Computed values

compound & space group & theory & result \\
\hline
XeF2 (xenon difluoride) & I4/mmm & r2SCAN+rVV10 & volume of the unit cell (6 atoms) 120.9 Å³ \\
Ti2Ag & I4/mmm & optB88-vdW & volume of the conventional unit cell 103.8 Å³; number of formula units Z 2; volume per atom 17.30 Å³ \\